DFT results

* ScNbGe [P4/nmm, #129]: MACE-MPA-0 (machine-learned potential) volume of the unit cell 113.6 Å³, number of formula units Z 2, volume per atom 18.94 Å³
* RaSrI4 [P21/m, #11]: HSEsol volume of the unit cell (12 atoms) 491.2 Å³, volume per atom 40.93 Å³
* BiIn3Te2 [I4/mmm, #139]: r2SCAN+rVV10 volume of the unit cell 357.5 Å³, number of atoms in the cell 12
* TiS2 [P-3m1, #164]: GFN1-xTB (tight binding) (remark: doubtful: it relaxed to a cell whose proportions differ from the given one's by over 8%) volume of the unit cell (3 atoms) 51.94 Å³
* SiP [R-3m, #166]: BLYP+D3 volume of the unit cell (hexagonal axes, Z = 6) 263.5 Å³
* CsRh2Si2 [I4/mmm]: r2SCAN+rVV10 volume of the unit cell 237.6 Å³, number of formula units Z 2
* La3BeSi3 [Imm2, #44]: DFT-r2SCAN volume of the unit cell (Z = 2) 330.0 Å³
* BaCuBi [P63/mmc, #194]: PET-MAD-S 1.6 (machine-learned potential) volume of the unit cell 184.3 Å³, number of formula units Z 2
* W4B [I-4m2, #119]: DFT-r2SCAN volume of the unit cell 547.6 Å³, number of atoms in the cell 40
* LiGaMo4O8 [F-43m, #216]: DFT-r2SCAN volume of the unit cell 609.3 Å³, number of formula units Z 4
* Ba2BiFeS5 [Pnma, #62]: PBE+D3 volume of the unit cell (36 atoms) 918.7 Å³
* CeIrSi [P213, #198]: DFT-r2SCAN volume of the unit cell (12 atoms) 255.2 Å³